Calculated properties

| Compound | Symmetry | Theory | Remark | Result |
|---|---|---|---|---|
| BaAg₂GeS₄ | I4̄2m, tetragonal | r2SCAN+rVV10 | - | unit cell volume (Z = 2) 371.8 Å³ |
| Fe₃Al₂VO₈ | C2/m, monoclinic | PBE+U | - | unit cell volume 296.5 Å³; number of formula units Z 2 |
| Ni₄ZnO₅ | Immm, orthorhombic | PBEsol | not the ground state; doubtful | unit cell volume 179.3 Å³; number of formula units Z 2; volume per atom 8.964 Å³ |
| CsGeSbI6 | P-31c | r2SCAN | - | unit cell volume (Z = 2) 911.5 Å³ |
| ilmenite-type zinc tin trioxide | R3̄, rhombohedral | SevenNet-0 (machine-learned potential) | - | unit cell volume (hexagonal axes) 357.5 Å³; number of formula units Z 6 |
| Se3S | P1 | LDA | doubtful: it relaxed to a cell whose proportions differ from the given one's by over 8% | unit cell volume (4 atoms) 99.16 Å³; volume per atom 24.79 Å³ |
| CaSbO₂Cl | P2₁/m, monoclinic | PBEsol | - | unit cell volume (Z = 2) 186.6 Å³ |
| Sc₅CuSe₈ | F4̄3m, cubic | PET-MAD-S 1.6 (machine-learned potential) | - | unit cell volume (56 atoms) 1366 Å³; volume per atom 24.40 Å³ |
| Sc₂TaReC₄ | Immm, orthorhombic | PBE | - | unit cell volume (Z = 2) 182.7 Å³; volume per atom 11.42 Å³ |
| W₂B₃ | Cmcm, orthorhombic | r2SCAN | - | unit cell volume 187.6 Å³; number of atoms in the cell 20; volume per atom 9.380 Å³ |
| Al₃P₂As | Imm2, orthorhombic | PET-OMAD-S (machine-learned potential) | - | unit cell volume 254.7 Å³; number of formula units Z 2 |
| AgTe | Pnma | PBEsol | - | unit cell volume (Z = 16) 803.8 Å³ |
| K₂Ca(SeO₃)₂ | R3̄m, rhombohedral | r2SCAN | - | unit cell volume (hexagonal axes, Z = 3) 547.5 Å³; volume per atom 16.59 Å³ |
| WRuCoPd | Pmmm, orthorhombic | PET-OMat-S (machine-learned potential) | - | unit cell volume (4 atoms) 55.05 Å³; volume per atom 13.76 Å³ |
| Sc5SnTe5 | C2/m | r2SCAN+rVV10 | - | unit cell volume 598.8 Å³; number of formula units Z 2; volume per atom 27.22 Å³ |
| AcCuSb2 | P4/nmm | r2SCAN+rVV10 | - | unit cell volume 212.6 Å³; number of atoms in the cell 8 |
| W₂Mo₂STe₇ | Cm, monoclinic | rev-vdW-DF2 | - | unit cell volume 595.0 Å³; number of formula units Z 2; volume per atom 24.79 Å³ |
| CsPbSnBr₅ | Fmmm, orthorhombic | PBE | - | unit cell volume (Z = 8) 2385 Å³ |
| Ca₂CrN₃ | P1̄, triclinic | HSE06 | - | unit cell volume 162.4 Å³; number of formula units Z 2 |
| krypton | Fm3̄m, cubic | PET-OMat-S+D3(BJ) (machine-learned potential) | - | unit cell volume (4 atoms) 207.8 Å³; volume per atom 51.94 Å³ |
| Zn₂LaCu | F4̄3m, cubic | MACE-MPA-0 (machine-learned potential) | - | unit cell volume 322.2 Å³; number of formula units Z 4 |
| Ge₂ZrTiO₆ | I4mm, tetragonal | r2SCAN | - | unit cell volume 269.1 Å³; number of formula units Z 2 |
| BiSbAs₂Se₂ | C2/m, monoclinic | rev-vdW-DF2 | - | unit cell volume (24 atoms) 656.6 Å³ |
| fluorite-type LuH2 | Fm-3m | optB88-vdW | - | unit cell volume 125.5 Å³; number of formula units Z 4 |